{"compound": "Sb2Te3(0001)/Bi2Te2Se(0001) interface", "method": "r²SCAN+rVV10", "interfacial work of separation [J m-2]": 0.32, "shortest distance across the interface [Å]": 3.92}